Calculated properties

Formula, Symmetry, Method, Result
PbCaSn2O6, P4/mmm, PBEsol+D3, volume of the conventional unit cell (Z = 1) 130.9 Å³
BaAu(CN)3, "P4/nmm, tetragonal", r2SCAN, cell volume V (Z = 2) 300.5 Å³; volume per atom 18.78 Å³
Sc2Zr4Sn3N3, "C2/c, monoclinic", r2SCAN, unit cell volume 824.6 Å³; number of atoms in the cell 48
HfAuCuIn, "F-43m, cubic", PBEsol, cell volume (16 atoms) 277.5 Å³; volume per atom 17.34 Å³
Pb4TeSe3, R3m, PBE, unit cell volume (hexagonal axes) 767.4 Å³; number of formula units Z 3; volume per atom 31.97 Å³
CoSb2O3At2, "P-1, triclinic", r2SCAN+rVV10, cell volume 385.3 Å³; number of formula units Z 2
Cs4RbKAs2, P-6m2, LDA, unit-cell volume 315.7 Å³; number of formula units Z 1
orthorhombic NiGe, Pnma, PBEsol, cell volume 105.0 Å³; number of formula units Z 4
CdMgPtSb, "F-43m, cubic", HSE06, unit cell volume 317.4 Å³; number of formula units Z 4
BiSbCl8, P2, rev-vdW-DF2, cell volume (Z = 1) 297.0 Å³
Ba3Cu4Ga2, C2/m, r2SCAN, cell volume V 458.1 Å³; number of atoms in the cell 18
Mg2Be2S3Te, "Pmmm, orthorhombic", PBEsol, cell volume 134.9 Å³; number of formula units Z 1
BaMgLa2O5, "Immm, orthorhombic", WC, unit-cell volume 276.0 Å³; number of atoms in the cell 18
C18H8S6, "P21/c, monoclinic", r2SCAN+rVV10, volume of the conventional unit cell (64 atoms) 788.5 Å³
rock-salt zinc oxide, -, PBEsol, cell volume V (8 atoms) 77.61 Å³
InGa3S4, "P3m1, trigonal", PET-OMat-S+D3(BJ) (machine-learned potential), unit cell volume (8 atoms) 180.3 Å³